First-principles data

orthorhombic Ga₂NiY (Cmcm, orthorhombic), (001) surface plane, t_film = 6.6 Å by PBEsol+DMFT => γel 11.188 mJ/(mol K²)